Computed values

## rhombohedral PbInAsSe (#160)
DFT-r2SCAN results
unit cell volume (hexagonal axes): 404.6 Å³
number of formula units Z: 3
volume per atom: 33.72 Å³

## orthorhombic Sc₄FeRu₃In₄ (#44)
DFT-r2SCAN results
remark: doubtful: a missing or small moment may come from starting with too little spin, or none
unit cell volume (24 atoms): 429.4 Å³